Zn2Pd2CaSr [P-3m1] | r2SCAN | unscreened free-carrier plasma energy ħω_p 5.19 eV | lowest principal unscreened plasma frequency 3.32 eV | lowest plasmon energy 6.87 eV | plasmonic FOM (−Re ε/Im ε) at 633 nm 0.79 | solar absorptance of an opaque sample 36 %
Ti4SiC2Sb [P-6m2] | r2SCAN | unscreened free-carrier plasma energy ħω_p 4.83 eV | lowest principal unscreened plasma frequency 3.41 eV | lowest plasmon energy 17.07 eV | solar absorptance of an opaque sample 44 % | fraction of daylight transmitted by a 10-nm-thick film 26 % | spectral width of the hyperbolic regime 0.00 eV
Y3Ga2Si3 [Cmcm] | r2SCAN | unscreened free-carrier plasma energy ħω_p 2.71 eV | lowest principal unscreened plasma frequency 2.45 eV | lowest plasmon energy 15.09 eV | solar absorptance of an opaque sample 44 % | fraction of daylight transmitted by a 10-nm-thick film 25 % | spectral width of the hyperbolic regime 0.00 eV
Pt2Ag4Au3 [C2/m] | r2SCAN | unscreened free-carrier plasma energy ħω_p 6.09 eV | lowest principal unscreened plasma frequency 5.66 eV | plasmonic FOM (−Re ε/Im ε) at 633 nm 0.64 | solar absorptance of an opaque sample 31 % | fraction of daylight transmitted by a 10-nm-thick film 31 % | spectral width of the hyperbolic regime 0.00 eV
AgNiSc2 [Fm-3m] | r2SCAN | unscreened free-carrier plasma energy ħω_p 5.52 eV | lowest plasmon energy 5.60 eV | solar absorptance of an opaque sample 41 % | fraction of daylight transmitted by a 10-nm-thick film 38 % | interband ε_2 averaged over 800–2500 nm 11
MgLa3N [Pm-3m] | r2SCAN+rVV10 | unscreened free-carrier plasma energy ħω_p 4.20 eV | lowest plasmon energy 10.94 eV | plasmonic FOM (−Re ε/Im ε) at 633 nm 0.34 | solar absorptance of an opaque sample 43 % | fraction of daylight transmitted by a 10-nm-thick film 30 % | interband ε_2 averaged over 800–2500 nm 18
Rh3TaZr2 [Immm] | r2SCAN | unscreened free-carrier plasma energy ħω_p 3.61 eV | lowest principal unscreened plasma frequency 2.23 eV | lowest plasmon energy 13.02 eV | solar absorptance of an opaque sample 46 % | fraction of daylight transmitted by a 10-nm-thick film 20 % | spectral width of the hyperbolic regime 0.00 eV
Ga2ScSr [P4/mmm] | r2SCAN | unscreened free-carrier plasma energy ħω_p 4.49 eV | lowest principal unscreened plasma frequency 3.51 eV | lowest plasmon energy 12.62 eV | plasmonic FOM (−Re ε/Im ε) at 633 nm 0.14 | solar absorptance of an opaque sample 43 % | fraction of daylight transmitted by a 10-nm-thick film 24 %
Pd8YP2 [C2/m] | r2SCAN | unscreened free-carrier plasma energy ħω_p 3.56 eV | lowest principal unscreened plasma frequency 3.26 eV | plasmonic FOM (−Re ε/Im ε) at 633 nm 0.38 | solar absorptance of an opaque sample 38 % | fraction of daylight transmitted by a 10-nm-thick film 26 % | spectral width of the hyperbolic regime 0.00 eV
Ba3AsBr2 [Immm] | r2SCAN+rVV10 | unscreened free-carrier plasma energy ħω_p 3.09 eV | lowest principal unscreened plasma frequency 2.95 eV | lowest plasmon energy 1.38 eV | above-plasmon transparency window width 0.54 eV | solar absorptance of an opaque sample 68 % | fraction of daylight transmitted by a 10-nm-thick film 76 %
YCuAg [P21/c] | r2SCAN | unscreened free-carrier plasma energy ħω_p 3.13 eV | lowest principal unscreened plasma frequency 2.95 eV | lowest plasmon energy 10.91 eV | plasmonic FOM (−Re ε/Im ε) at 633 nm 0.68 | solar absorptance of an opaque sample 36 % | fraction of daylight transmitted by a 10-nm-thick film 35 %
PdZrHf4 [P4/mmm] | r2SCAN | unscreened free-carrier plasma energy ħω_p 3.57 eV | lowest principal unscreened plasma frequency 2.62 eV | lowest plasmon energy 16.41 eV | plasmonic FOM (−Re ε/Im ε) at 633 nm 0.22 | solar absorptance of an opaque sample 38 % | fraction of daylight transmitted by a 10-nm-thick film 26 %